First-principles data

With r2SCAN, we obtain for Hf2IrSi2 in Immm a worst-axis ρ<sub>0λ</sub> of 22.7 ×10⁻¹⁶ Ω m². Calculations on Ba2Pd3Al9 in C2/c with r2SCAN yield a worst-axis ρ<sub>0λ</sub> of 68.9 ×10⁻¹⁶ Ω m². Calculations on Mg<sub>2</sub>Pd<sub>3</sub>Pt in No. 65 with r2SCAN yield a worst-axis ρ<sub>0λ</sub> of 18.1 ×10⁻¹⁶ Ω m². Calculations on Y<sub>3</sub>CuAu<sub>3</sub> in No. 44 with r2SCAN yield a worst-axis ρ<sub>0λ</sub> of 21.4 ×10⁻¹⁶ Ω m².